First-principles data

The 119Sn Mössbauer spectrum of Sn3PbCl8 (Pm-3m) was studied in r2SCAN+rVV10, where its Sn Mössbauer shift δ (w.r.t. CaSnO3 or SnO2) equals 4.43 mm/s, its Mössbauer quadrupole splitting of tin equals 0.01 mm/s, its zz component of the Sn electric-field-gradient tensor in its principal axis system equals -0.13 ×10²¹ V/m² and its η_Q(Sn) equals 0.03. Within r²SCAN, the 119Sn Mössbauer spectrum of Fe2SnP (Pmmn) is found to have a Sn Mössbauer shift δ (w.r.t. CaSnO3 or SnO2) of 1.96 mm/s, a Mössbauer quadrupole splitting of tin of 0.96 mm/s, a zz component of the Sn electric-field-gradient tensor in its principal axis system of -11.5 ×10²¹ V/m² and a η_Q(Sn) of 0.23.